Crystal; Space group; System; Method; Remark; Result; expt.
Rb2YCuSb2; P-4m2; -; r2SCAN; -; "crystallographic density D_x 4.59 g/cm³; E_coh per atom 3.10 eV atom⁻¹"; -
YAlN2; P3m1; -; PBEsol; -; average electron effective mass 0.25 mₑ; -
BaSrTi2O6; Cm; -; HSE06; -; "electronic contribution to the dielectric constant 4.83; min ω_opt(Γ) 102 cm⁻¹; highest optical phonon frequency for q → 0 including the nonanalytic term 813 cm⁻¹; average frequency ω_avg of the polar lattice vibrations 165 cm⁻¹"; Ba0.5Sr0.5TiO3 (alloy, Pm-3m): electronic permittivity 5.43 (298 K, square of refractive index, film deposited at 25% OMR, refractive index squared)
Si: silicon with 3 B added and 4 Si removed, in charge state −1, structure e8cfba; -; -; PBEsol; -; energy referenced to the starting point 0.12 eV; -
Cr2VWO8; C2/m; transition: Curie; PBE+U fit to orders; -; "paramagnetic Curie temperature θ_p by total-energy mapping of magnetic orders 103 K; magnon bandwidth from energy mapping 126 meV; magnon stiffness by total-energy mapping analysis 69 meV Å²"; -
CdI2-type FeCl2; -; free-standing 2D crystal, 2-layer slab; rev-vdW-DF2; -; magnetic moment per atom 1.33 μB/atom; -
AgPaTe3; Cmcm; -; r2SCAN+rVV10; -; crystallographic density D_x 8.22 g/cm³; -
RbNbTeO6; P312; -; r2SCAN+rVV10; -; "crystallographic density D_x 4.46 g/cm³; E_coh per atom 5.04 eV atom⁻¹"; -
SnNb2O6; R3; -; HSE06; -; theoretical minimum direct band gap 3.27 eV; -
BaRh2Si2; I4/mmm; -; r2SCAN; -; "crystallographic density D_x 6.43 g/cm³; energy above the convex hull of competing phases 20 meV per atom; E_coh per atom 5.39 eV atom⁻¹; D(E_F) 0.23 per eV per atom"; -
HfVNb2N4; P-6m2; -; PET-MAD-S 1.6 (machine-learned potential); -; volume per atom 10.4 A^3/atom; -
SmZn3As3; P6_3/mmc; -; r2SCAN; -; "crystallographic density D_x 6.24 g/cm³; energy above the convex hull of competing phases -12 meV per atom"; -
BeHfF6; R-3; -; r2SCAN; without LO-TO splitting; highest Γ-point phonon frequency 680 cm⁻¹; -
Sc3Ru2Ag3Zn4; P4/mmm; -; r2SCAN; -; enthalpy of formation -0.32 eV atom⁻¹; -
chalcopyrite Ga2SbAs; -; -; HSE06; -; theoretical E_gap 0.97 eV; GaAs0.5Sb0.5 (alloy, F-43m): band gap 0.81 eV
YSc5In2N8; R3m; point defect C_N (site 7 of 8), 1-in-24 replacement; optB88-vdW; doubtful; "cell spin magnetic moment 0.409 Bohr magnetons; largest atomic spin magnetic moment 0.088 Bohr magnetons"; -
WSTe; -; sheet, two layers, parallel, S over Te; LDA; doubtful: the gap is so narrow that the bands may be crossed or inverted; theoretical direct gap E_g,dir 0.520 eV; -
B2 CaTl; -; -; r2SCAN+rVV10; -; "crystallographic density D_x 7.23 g/cm³; energy above the convex hull of competing phases -71 meV per atom; E_coh per atom 2.82 eV atom⁻¹; D(E_F) 0.43 per eV per atom"; -
Pd3Sb; I-4; -; r2SCAN; -; enthalpy of formation -0.37 eV atom⁻¹; -
LuB2C2; P4/mbm; -; a learned potential, quasi-harmonic to first order, on a structure that the potential relaxed and DFT didn't; -; coefficient of linear thermal expansion parallel to c at room temperature (machine learning force field) 14.6 ×10⁻⁶ K⁻¹; -
SrCu2Si2; I4/mmm; -; r2SCAN+rVV10; -; "crystallographic density D_x 5.27 g/cm³; E_coh per atom 4.36 eV atom⁻¹; D(E_F) 0.30 per eV per atom"; -
rock-salt ZrC; Fm-3m; -; r2SCAN+rVV10; -; magnetic moment per atom 0.00 μB/atom; -
Sr2SeS; R-3m; -; r2SCAN; -; "crystallographic density D_x 4.07 g/cm³; energy above the convex hull of competing phases 6 meV per atom; E_coh per atom 4.68 eV atom⁻¹"; -
SiSn; P-6m2; -2.4% biaxial strain in the (0001) plane; PBE0; -; theoretical E_gap 1.27 eV; -